Calculated properties

Compound & Symmetry & System & Theory & Remark & Result \\
\hline
cubic In3Rh3Ge4 & Im-3m, No. 229 & (111) facet & RPBE & - & E_ads(C) from RPBE 3.58 eV; CH3 adsorption energy using the revised PBE functional of Hammer, Hansen and Nørskov 0.91 eV; DFT-RPBE adsorption energy of atomic carbon minus that of CH3 2.67 eV \\
tetragonal CoTbGe3 & I4mm, No. 107 & (100) facet & RPBE & - & E_ads(C) from RPBE 2.54 eV; CH3 adsorption energy using the revised PBE functional of Hammer, Hansen and Nørskov 0.99 eV; DFT-RPBE adsorption energy of atomic carbon minus that of CH3 1.55 eV \\
half-Heusler CoZrSb & F-43m, No. 216 & (110) facet & RPBE & - & E_ads(C) from RPBE 2.72 eV; CH3 adsorption energy using the revised PBE functional of Hammer, Hansen and Nørskov 0.00 eV; DFT-RPBE adsorption energy of atomic carbon minus that of CH3 2.72 eV \\
ThRu2B2 & Fddd & (111) surface & RPBE & - & E_ads(C) from RPBE 2.01 eV \\
Sc3Cu4Si4 & Immm & (121) surface & RPBE & - & E_ads(C) from RPBE 2.60 eV \\
hexagonal Sn2PbPt2 & P63/mmc, No. 194 & (10-10) facet & RPBE & relaxed again to a volume 11% larger than its try's & E_ads(C) from RPBE 3.80 eV; CH3 adsorption energy using the revised PBE functional of Hammer, Hansen and Nørskov 0.89 eV; DFT-RPBE adsorption energy of atomic carbon minus that of CH3 2.91 eV \\
trigonal CuPtCo2 & P-3m1, No. 164 & (0001) facet & RPBE & - & E_ads(C) from RPBE 3.47 eV; CH3 adsorption energy using the revised PBE functional of Hammer, Hansen and Nørskov 0.88 eV; DFT-RPBE adsorption energy of atomic carbon minus that of CH3 2.59 eV \\